According to r²SCAN+D4, a sheet of InGa3Se3S (space group Pm) (1 layer) (remark: doubtful: it includes the strain energy of another functional's geometry) has a ΔH_f of -0.64 eV atom⁻¹. According to PBEsol, β-molybdenum digermanide (uniaxial [001] strain of +1.6%, laterally clamped) has an average DOS within approximately ±0.2 eV of the Fermi level of 0.275 states/eV per atom, a ⟨v_F⟩ of 3.926 10⁵ m/s, an E_strained − E_unstrained of 4.006 meV atom⁻¹ and a longitudinal stress in uniaxial tension (+) or compression (−) of 5.283 GPa. At the r²SCAN with HSE06 band edges level, chlorine at the oxygen position in ScBa2O3F (space group I4mm, #107) (site at 0 0 0.48, multiplicity 2, Wyckoff letter a) (remark: further charges may be stable) shows a zero-phonon transition energy for hole capture by the q = 0 defect of 4.80 eV, a lattice relaxation energy for hole capture by the 0 charge state of 0.82 eV, a ⟨ħω⟩ (h⁺ capture, initial q = 0) of 70 meV, a lower-bound estimate of the Huang–Rhys parameter S for hole trapping in charge state 0 of 11.6, a classical barrier for nonradiative hole capture in charge state 0 of 4.87 eV and a luminescence peak if a centre of charge 0 captures a hole radiatively of 3.98 eV. According to r²SCAN+rVV10, C16H12CoN8 (space group P-1, #2) has a ⟨V_Bader⟩(Co) of 9.1 Å^3, a ⟨V_Bader⟩(C) of 10.0 Å^3, a ⟨V_Bader⟩(N) of 16.9 Å^3 and a ⟨V_Bader⟩(H) of 5.6 Å^3. According to r2SCAN, AlNa3As2 (space group Ibam, #72) has a Bader partial charge averaged over Na sites of 0.82 e, a Bader partial charge averaged over Al sites of 1.97 e and a Bader partial charge averaged over As sites of -2.21 e. According to PBEsol, NaUO4 (space group R-3m) (remark: without LO-TO splitting) has a highest optical phonon frequency at Γ of 738 1/cm. According to r2SCAN, V4SiSb2(100) (space group I4/mcm, #140) (terminated by half a plane of Sb over V, half a plane of Sb and V) has a work function of 4.85 eV. According to r2SCAN, RbLaSi(CN2)4 (space group I-4) has a static relative permittivity of 10.1. According to r2SCAN, Ga2HfGe (space group I4/mmm, #139) has an unscreened intraband plasma energy of 6.51 eV, a minimum unscreened ħω_p over polarizations of 6.29 eV, a position of the lowest plasmon resonance of 16.43 eV, a −ε_1/ε_2 at 633 nm of 0.01, a solar absorptance of an opaque sample of 34 % and a light transmittance τ_v of a 10 nm layer of 12 %. According to r2SCAN, Pd3Sr4Si (space group Pmm2, #25) has a g(E_F) of 0.45 per eV per atom. According to r²SCAN+rVV10, C7H13Cl2N3OPt (space group P-1, #2) has an electron effective mass m* of 5.40 m₀. According to r²SCAN + spin-orbit coupling, indium monochloride (InCl) (space group Cmcm, #63) has a valence-band spin splitting of 0.00 meV, a linear spin-splitting coefficient for holes of 0.00 eV Å, a SOC-induced conduction-band spin splitting of 0.00 meV and a conduction band spin splitting parameter α_c of 0.00 eV Å. According to r2SCAN, TiHfSc (space group Cmcm, #63) has an ε_1 at 633 nm of 4.7 and an ε_2 at 633 nm of 27. According to AMSET without the carriers' screening of phonons (r²SCAN's bands fitted to HSE06's, with spin-orbit coupling), 2H-stannic sulfide (space group P-3m1, #164) (temperature: 600, bands: hse06, carriers: holes, doping: 19) has a μ_h (AMSET, 600 K) of 3 cm² V⁻¹ s⁻¹, a hole mobility μ_h at 600 K along the second-highest-mobility axis (AMSET) of 3 cm² V⁻¹ s⁻¹, a relative contribution of polar optical phonons to hole scattering in the pure crystal at 600 K of 85 %, a 1/τ_POP (holes, pure crystal, 600 K) of 293.8 per ps, a μ_p from AMSET at 600 K and 10¹⁹ holes/cm³ of 3 cm² V⁻¹ s⁻¹ and a σ (p = 10¹⁹ cm⁻³, 600 K, AMSET) of 5 S/cm. According to r2SCAN, Au substituting for Rh (site 1 of 3) in Zr3MoRh2 (space group P-3m1) (1 in 12) has a unit cell dimension a of 4.668 Å, a length of lattice vector c of 11.40 Å, an avg. dopant–NN distance (8 neighbors) of 2.902 Å and a ΔV_atom/V_atom of 0.721 %. At the r²SCAN+rVV10 level, pyrargyrite silver orthothioantimonite (space group R3c, #161) shows an energy above the ground-state hull of 15 meV atom⁻¹, a cohesion energy of 3.27 eV atom⁻¹, a crystal density of 5.86 g/cc and a ΔE_f with SOC of -0.191 eV atom⁻¹. Experiment gives Ag3SbS3 (R3c) a density of 5.852 g/cm³ (pyrargyrite, natural mineral, specific gravity) and a formation enthalpy of -141 kJ/mol (298 K, EMF). According to r2SCAN, L12 Pt3Cr has an average DOS within approximately ±0.4 eV of the Fermi level of 1.089 states/eV per atom, a DOS spin polarization near E_F of 50.86 %, a maximum site-projected spin moment of 3.170 μB and an orbital contribution to the magnetic moment of the most magnetic element of 0.154 μB. Measurements on it find an ordered moment of 2.22 μB (for Cr, 300 K, ordered alloy). At the r2SCAN level, Cu2Y (space group Imma, #74) shows an electric field gradient V_zz at Y of 0.91 ×10²¹ V/m², a η_Q(Y) of 0.61, an electric field gradient V_zz at Cu of 3.46 ×10²¹ V/m², a η_Q(Cu) of 0.26, an absolute value of the nuclear quadrupole coupling constant of copper of 18.4 MHz and a frequency of the uppermost Cu NQR line of 9.31 MHz. According to r2SCAN, SnRhY (space group P-62m, #189) has a Fermi-level DOS projected onto Y 4d orbitals (per eV per Y atom) of 0.58, a Fermi-level DOS projected onto Rh 4d orbitals (per eV per Rh atom) of 0.49, a Fermi-level DOS projected onto Sn 5s orbitals (per eV per Sn atom) of 0.014 and a Fermi-level DOS projected onto Sn 5p orbitals (per eV per Sn atom) of 0.56. According to r2SCAN, Rh3MgB2 (space group P6/mmm, #191) has a CIE L* of 77, a CIELAB a* of 0.00, a colour coordinate b* of 10 and a C* value in CIELAB color space of 10. At the r²SCAN+rVV10 with HSE06 band edges level, carbon at the bismuth position in cubic antiperovskite BiSr3N (Δμ at the growth limit of lowest defect ΔH_f) shows a ΔE_f(q = +1) with the Fermi energy at the VBM of 3.70 eV, a ΔE_f(q = 0) with the Fermi energy at the VBM of 3.78 eV and a ΔE_f(q = -1) with the Fermi energy at the VBM of 4.23 eV. According to r2SCAN, Ca2PtGe (space group P21/m) has an interband ε_2 at 3 eV of 7.5 and an interband ε_2 at 5 eV of 5.6. According to r2SCAN, GaRhNiZr (space group I-4m2, #119) has a volume-normalized absorption cross section of a small nanosphere in water (400–700 nm) of 11 μm²/μm³ and a volume-normalized absorption cross section of a small nanosphere in water (700–1350 nm) of 3.7 μm²/μm³. According to r2SCAN, Np3MgK4O12 (space group Im-3m, #229) has an average volume per atom of 14.8 Å³ per atom. According to r²SCAN with HSE06 band edges, a silicon vacancy defect in Ca2GeSiN4 (space group I-4, #82) (Δμ from equilibrium with the host's decomposition products) has a ΔE_f(q = -3) with the Fermi energy at the VBM of 14.07 eV and a ΔE_f(q = -4) with the Fermi energy at the VBM of 17.15 eV. According to PBEsol, SiGe3N4O2 (space group P1, #1) (under biaxial strain of +4.5% in the (001) plane) (remark: doubtful: two programs disagree under PBEsol) has an E_strained − E_unstrained of 36.77 meV atom⁻¹. At the r²SCAN+DMFT at 600 K with no U on the anions level, InNi2O4 (space group Fd-3m, #227) (double counting: following, bands: r2scan, kelvin: 600, wavelength: 5000) shows an E_g from paramagnetic DMFT optics of 0.0 eV, a 5000 nm optical reflectivity within DMFT of 78 %, an optical absorption coefficient α at λ = 5000 nm (DMFT) of 17.8 per μm, a DMFT optical spectral weight below 0.5 eV relative to band theory of 35 %, a DMFT solar absorptance of a flat surface of 76 % and a DMFT luminous transmittance of a 10 nm thick metallic film of 70 %. At the TM level, CoNi (space group Pmma, #51) (P = 9 GPa) shows an average DOS within approximately ±0.4 eV of the Fermi level of 0.942 states/eV per atom, a DOS spin polarization near E_F of -69.40 % and a maximum site-projected spin moment of 1.759 μB. Experiment gives CoNi (Fm-3m) at ambient pressure an ordered moment of 1.8 μB (for Co, neutron diffraction). According to r2SCAN, Ir2NdB2 (space group Fddd, #70) (remark: 4f levels left out) has a calculated energy gap including spin-orbit interaction of 0.00 eV. According to HSE06, BiAgSe (space group Pnma, #62) has a calculated VBM–CBM gap of 0.21 eV. According to r²SCAN+rVV10 shifted to the HSE06 gap, CuY2KBr8 (space group P-1, #2) has an absorption threshold for vertical transitions at α = 1 μm⁻¹ of 4.03 eV, a calculated optical absorption onset relative to E_g of 0.61 eV, an absorption threshold for vertical transitions at α = 10 μm⁻¹ of 5.84 eV, a 589 nm absorption coefficient due to k-conserving transitions of 0.00 per μm and an ideal solar cell efficiency η (thickness L = 0.5 μm, direct absorption) of 0.2 %. At the r2SCAN level, CuLa2PN (space group P21/m, #11) shows a g(E_F) of 0.43 per eV per atom.